Simulation summary

| Formula | Space group | Method | Remark | Result |
|---|---|---|---|---|
| IrAsTe2Cl | P2_1 | r²SCAN+D4 | - | conventional cell volume 486.8 Å³; number of atoms in the cell 20 |
| Zn4SbP3Cl4 | Cm | PET-OMAD-S+D3(BJ) (machine-learned potential) | - | volume of the unit cell (24 atoms) 526.4 Å³ |
| CdHg2Te3 | P3m1 | Stillinger-Weber (force field) | - | unit-cell volume 202.8 Å³; number of formula units Z 1; volume per atom 33.80 Å³ |
| LaAu2Zn2 | I4/mmm | DFT (PBEsol) | - | cell volume 202.7 Å³; number of formula units Z 2 |
| MnF2 | I4/mmm | DFT (PBEsol) | - | unit cell volume 67.99 Å³; number of atoms in the cell 6 |
| AgCuSb | P4/nmm | r2SCAN meta-GGA | - | cell volume V (Z = 2) 112.7 Å³; volume per atom 18.79 Å³ |
| Pd5PtGe3 | Amm2 | DFT-LDA | - | conventional cell volume (18 atoms) 260.6 Å³ |
| AgAlCr4Te8 | F-43m | DFT (PBEsol) | - | cell volume 1447 Å³; number of atoms in the cell 56; volume per atom 25.84 Å³ |
| HgPbSe2 | P3m1 | DFT (PBE) | - | cell volume V (4 atoms) 144.7 Å³ |
| zincblende MgO | - | PET-MAD-S 1.6 (machine-learned potential) | - | cell volume (Z = 4) 95.23 Å³; volume per atom 11.90 Å³ |
| BeAl2SiP4 | Pc | HSE06 hybrid DFT | - | unit cell volume 296.0 Å³; number of formula units Z 2; volume per atom 18.50 Å³ |
| Pd3O4 | Cmmm | SevenNet-0 (machine-learned potential) | doubtful: it relaxed to a cell whose proportions differ from the given one's by over 8% | volume of the conventional unit cell 170.1 Å³; number of formula units Z 2 |
| HfZr2Se4 | P1 | DFT (PBEsol) | - | unit cell volume 303.4 Å³; number of atoms in the cell 14 |
| CdGe2Br6 | P-3m1 | rVV10 | - | cell volume V 268.6 Å³; number of atoms in the cell 9 |
| Y6Cu4AgAu | I4/mmm | HSEsol | - | cell volume V 512.3 Å³; number of atoms in the cell 24; volume per atom 21.35 Å³ |
| VWS3Se | P3m1 | HSE06+D3(BJ) | - | unit cell volume (12 atoms) 204.7 Å³; volume per atom 17.06 Å³ |
| CrSi12As6 | R-3 | r2SCAN meta-GGA | - | volume of the unit cell (hexagonal axes) 1253 Å³; number of atoms in the cell 57 |
| Cs2Mg3N2S | P6/mmm | PET-OMat-S (machine-learned potential) | - | cell volume V 264.1 Å³; number of formula units Z 1; volume per atom 33.02 Å³ |
| MnRh5Zn6 | Immm | r2SCAN meta-GGA | - | unit cell volume (Z = 2) 323.0 Å³ |
| V2Ga | Cmcm | r2SCAN meta-GGA | - | volume of the unit cell (12 atoms) 164.5 Å³ |
| ErAuAg | I4mm | MACE-MPA-0 (machine-learned potential) | - | volume of the unit cell (6 atoms) 125.5 Å³ |
| Rh3In2S2 | R-3m | r²SCAN+rVV10 | - | unit cell volume (hexagonal axes) 369.4 Å³; number of formula units Z 3 |
| NbNi2In | Fm-3m | r²SCAN+rVV10 | - | unit cell volume (Z = 4) 229.1 Å³ |
| CeP | Fm-3m | r2SCAN meta-GGA | - | unit-cell volume 208.1 Å³; number of atoms in the cell 8 |